TiUF6 (Immm, #71)
functional: r2SCAN+U
energy above hull: 92 meV/atom
density: 4.16 g/cm³

RbK2ZnCl5 (I4/mcm)
functional: r2SCAN+rVV10
energy above hull: 0.0 meV/atom
cohesive energy: 3.27 eV/atom
density: 2.75 g/cm³

chromium thiophosphate (P-1, #2)
functional: r2SCAN+rVV10
energy above hull: 48 meV/atom
cohesive energy: 3.84 eV/atom
density: 2.68 g/cm³
measured: CrPS4 (C2): density = 2.88 g/cm³ (directly measured density)

stibivanite-2M (VSb2O5)
functional: r2SCAN+U
energy above hull: 15 meV/atom
density: 5.13 g/cm³
formation energy with spin-orbit coupling: -1.858 eV/atom
measured: density = 5.26 g/cm³ (stibivanite-2M, calculated from X-ray cell)

VAg3Te4 (P-43m, #215)
functional: r2SCAN+rVV10
energy above hull: 105 meV/atom
cohesive energy: 3.20 eV/atom
density: 5.83 g/cm³
formation energy with spin-orbit coupling: -0.140 eV/atom

NiPbSi2O6 (C2/c, #15)
functional: r2SCAN+U
energy above hull: 20 meV/atom
density: 5.92 g/cm³
formation energy with spin-orbit coupling: -2.360 eV/atom

V11NiSr2O22 (Pm, #6)
functional: r2SCAN+U
energy above hull: 29 meV/atom
density: 4.99 g/cm³

C9H6EuN3O7 (P-1, #2)
functional: r2SCAN+rVV10
energy above hull: 178 meV/atom
cohesive energy: 5.39 eV/atom
density: 2.59 g/cm³

RuO5S (C2/c, #15)
functional: r2SCAN
energy above hull: 9 meV/atom
cohesive energy: 4.56 eV/atom
density: 4.40 g/cm³

LiCsN2H4S2O6 (P-1, #2)
functional: r2SCAN
energy above hull: 73 meV/atom
cohesive energy: 4.00 eV/atom
density: 2.71 g/cm³

Zr2NaK3Te6 (C2/m, #12)
functional: r2SCAN+rVV10
energy above hull: 0.0 meV/atom
cohesive energy: 3.78 eV/atom
density: 4.54 g/cm³
formation energy with spin-orbit coupling: -1.200 eV/atom

Y2SiI2 (P-3m1)
functional: r2SCAN+rVV10
energy above hull: 0.0 meV/atom
cohesive energy: 4.63 eV/atom
density: 4.71 g/cm³
formation energy with spin-orbit coupling: -1.339 eV/atom

USm2K2Se6 (C2/m, #12)
functional: r2SCAN+rVV10
remark: 4f levels left out
energy above hull: 15 meV/atom
density: 5.15 g/cm³
net moment without 4f moments: 0.00 μB per formula unit
formation energy with spin-orbit coupling: -1.877 eV/atom

C3H8N4O2S (P2_1/c, #14)
functional: r2SCAN+rVV10
energy above hull: 76 meV/atom
cohesive energy: 4.31 eV/atom
density: 1.55 g/cm³

LiFe4P4O16 (C2, #5)
functional: r2SCAN+U
energy above hull: 16 meV/atom
density: 3.81 g/cm³

TaCs2SeCl5 (I4mm, #107)
functional: r2SCAN+rVV10
energy above hull: 0.0 meV/atom
cohesive energy: 4.05 eV/atom
density: 4.26 g/cm³
formation energy with spin-orbit coupling: -1.925 eV/atom